DFT results

triclinic Ca2FeTeO6 (space group P-1); r²SCAN+U; TN: 40 K; TMF: 52 K; Curie-Weiss temperature θCW: -46 K; spin wave (SW) bandwidth WSW: 7.1 meV; maximum spin wave speed c_max: 4.1 km/s; slowest magnon speed: 2.6 km/s
orthorhombic Y3Fe (space group Pnma); DFT-r2SCAN; TN: 299 K; TMF: 408 K; Curie-Weiss temperature θCW: -335 K; spin wave (SW) bandwidth WSW: 98 meV; maximum spin wave speed c_max: 44 km/s; slowest magnon speed: 30 km/s
monoclinic GeVMoO6 (space group Pc); r²SCAN+U; TN: 146 K; TMF: 242 K; Curie-Weiss temperature θCW: 28 K; spin wave (SW) bandwidth WSW: 148 meV; maximum spin wave speed c_max: 18 km/s; slowest magnon speed: 12 km/s
triclinic MgVSiO5 (space group P1); r²SCAN+U; TN: 9.6 K; TMF: 14 K; Curie-Weiss temperature θCW: 9.2 K; spin wave (SW) bandwidth WSW: 12 meV; maximum spin wave speed c_max: 0.97 km/s; slowest magnon speed: 0.56 km/s
triclinic Na3CoO3 (space group P-1); r²SCAN+U; TN: 17 K; TMF: 137 K; Curie-Weiss temperature θCW: 111 K; spin wave (SW) bandwidth WSW: 34 meV; maximum spin wave speed c_max: 1.4 km/s; slowest magnon speed: 0.28 km/s
BaMnTcO6 (space group P312); r²SCAN+U; TN: 64 K; TMF: 153 K; Curie-Weiss temperature θCW: 46 K; spin wave (SW) bandwidth WSW: 117 meV; maximum spin wave speed c_max: 1.4 km/s; slowest magnon speed: 0.67 km/s
tetragonal LaCuNb2O7Br (space group P4/mmm); DFT-r2SCAN; TN: 25 K; TMF: 62 K; Curie-Weiss temperature θCW: -108 K; spin wave (SW) bandwidth WSW: 40 meV; maximum spin wave speed c_max: 22 km/s; vs measured: Néel temperature 32 K; LaCuNb2O7Br (phase not stated): Curie-Weiss temperature -5.1 K (Curie-Weiss fit)
monoclinic SrLaCuSbO6 (space group Pc); r²SCAN+U; TN: 13 K; TMF: 31 K; Curie-Weiss temperature θCW: -27 K; spin wave (SW) bandwidth WSW: 18 meV; maximum spin wave speed c_max: 11 km/s
A-site-ordered perovskite YCu3Fe4O12; DFT-r2SCAN; TN: 606 K; TMF: 836 K; Curie-Weiss temperature θCW: -867 K; spin wave (SW) bandwidth WSW: 99 meV; maximum spin wave speed c_max: 31 km/s
cubic Zn3MnSe4 (space group P-43m); DFT-r2SCAN; TN: 9.8 K; TMF: 21 K; Curie-Weiss temperature θCW: -62 K; spin wave (SW) bandwidth WSW: 4.0 meV; maximum spin wave speed c_max: 3.4 km/s; slowest magnon speed: 0.87 km/s
tetragonal K3FeO2 (space group P41212); DFT-r2SCAN; TN: 9.8 K; TMF: 15 K; Curie-Weiss temperature θCW: -28 K; spin wave (SW) bandwidth WSW: 3.1 meV; maximum spin wave speed c_max: 1.3 km/s
monoclinic CaYV2O6 (space group Pc); r²SCAN+U; TN: 161 K; TMF: 228 K; Curie-Weiss temperature θCW: 72 K; spin wave (SW) bandwidth WSW: 153 meV; maximum spin wave speed c_max: 15 km/s
rhombohedral NiMn3O8 (space group R-3m); r²SCAN+U; TN: 29 K; TMF: 63 K; Curie-Weiss temperature θCW: 43 K; spin wave (SW) bandwidth WSW: 22 meV; maximum spin wave speed c_max: 1.2 km/s; slowest magnon speed: 0.56 km/s
tetragonal Ba2InWO6 (space group I4/mmm); r²SCAN+U; TN: 14 K; TMF: 34 K; Curie-Weiss temperature θCW: -37 K; spin wave (SW) bandwidth WSW: 18 meV; maximum spin wave speed c_max: 11 km/s
triclinic Zn2Co3O8 (space group P-1); r²SCAN+U; TN: 13 K; TMF: 24 K; Curie-Weiss temperature θCW: -11 K; spin wave (SW) bandwidth WSW: 21 meV; maximum spin wave speed c_max: 4.3 km/s; slowest magnon speed: 1.2 km/s
monoclinic CrPSe2S2 (space group C2/m); r²SCAN+rVV10; TN: 45 K; TMF: 118 K; Curie-Weiss temperature θCW: 118 K; spin wave (SW) bandwidth WSW: 44 meV